DFT results

Crystal, Symmetry, Case, Theory, Result
AgIn12Sr2, "P4/nbm, no. 125", -, r2SCAN meta-GGA, nearest neighbours (In–In) 2.81 Å; nearest neighbours (Ag–In) 2.87 Å; nearest neighbours (Sr–In) 3.60 Å
fluorite-type purple plague, -, "aluminum-site silver (Ag_Al), 1 in 32", r2SCAN meta-GGA, lattice constant a 6.020 Å; mean distance from the doped site to its 4 nearest neighbours 2.747 Å; change in volume per atom 0.485 %
S2ScTe2Y, "P1, no. 1", -, HSE06 hybrid DFT, theoretical band gap 0.4 eV
Cl3InTl2, "Cmcm, no. 63", -, r²SCAN+rVV10, field gradient Vzz (Tl) -2.49 ×10²¹ V/m²; field gradient's asymmetry (Tl) 0.84; field gradient Vzz (In) -10.5 ×10²¹ V/m²; field gradient's asymmetry (In) 0.12; quadrupole coupling size (In) 196 MHz; highest NQR line (In) 32.6 MHz